Computed values

Compound  Space group  Method  Result
Li2PbGeS4  I-42m  rev-vdW-DF2  unit cell volume (16 atoms) 333.3 Å³
Al2In2P3As  Amm2  DFT (PBEsol)  unit-cell volume 373.7 Å³; number of formula units Z 2; volume per atom 23.35 Å³
MnPdSO6  P-31c  r2SCAN+U  unit cell volume 183.2 Å³; number of formula units Z 2
TaSn2  I4/mcm  HSE06 hybrid DFT  volume of the conventional unit cell 265.6 Å³; number of atoms in the cell 12; volume per atom 22.13 Å³
Sc2SbS  P-6m2  rSCAN  conventional cell volume 87.87 Å³; number of formula units Z 1
LiZrPd2  P4/mmm  r2SCAN meta-GGA  unit-cell volume 65.04 Å³; number of formula units Z 1; volume per atom 16.26 Å³
CuAuS  Cmme  r2SCAN meta-GGA  unit cell volume (12 atoms) 264.4 Å³; volume per atom 22.03 Å³
KNaTa2O6  R-3  r2SCAN meta-GGA  unit cell volume (hexagonal axes, 60 atoms) 841.8 Å³
ReIrGa4  F222  r2SCAN meta-GGA  volume of the unit cell (24 atoms) 344.6 Å³
Rb2HgF6  Fm-3m  HSE06 hybrid DFT  unit cell volume (36 atoms) 689.2 Å³
YHf2N3  P-3m1  r2SCAN meta-GGA  volume of the unit cell 74.46 Å³; number of atoms in the cell 6
TlMnCrCl6  F-43m  r2SCAN meta-GGA  conventional cell volume (36 atoms) 918.4 Å³; volume per atom 25.51 Å³
cubic rubidium hexabromotellurate  -  r2SCAN meta-GGA  unit cell volume 1288 Å³; number of formula units Z 4
Ti2N2Se  Cmc21  SevenNet-l3i5+D3(BJ) (machine-learned potential)  unit cell volume 339.7 Å³; number of atoms in the cell 20
Zn3In2O6  P3m1  PBE+D3(BJ)  volume of the conventional unit cell (11 atoms) 142.6 Å³; volume per atom 12.96 Å³
Ti2N2O  Cmc21  MACE-MPA-0 (machine-learned potential)  volume of the conventional unit cell 337.1 Å³; number of atoms in the cell 20; volume per atom 16.86 Å³
BaSr3Zn2As2Sb2  Pm  HSE06 hybrid DFT  volume of the unit cell 324.1 Å³; number of formula units Z 1
CsBS2  I4/mcm  r2SCAN+rVV10  volume of the conventional unit cell (Z = 4) 511.4 Å³; volume per atom 31.96 Å³
Co2PdNi  P-6m2  DFT (PBE)  volume of the conventional unit cell (Z = 1) 48.83 Å³
Rb2TlInBr6  Fm-3m  r2SCAN+rVV10  cell volume V 1502 Å³; number of formula units Z 4
Ge34Sb5  P-1  r2SCAN+rVV10  unit cell volume (Z = 2) 1884 Å³; volume per atom 24.15 Å³
MgCuP  P6_3mc  r2SCAN meta-GGA  unit cell volume 88.82 Å³; number of atoms in the cell 6
rhombohedral perovskite lanthanum aluminate  -  DFT (PBEsol)  unit cell volume (hexagonal axes) 323.7 Å³; number of formula units Z 6
LiBa3RuNb4O15  P-1  r2SCAN meta-GGA  volume of the unit cell 629.8 Å³; number of atoms in the cell 48; volume per atom 13.12 Å³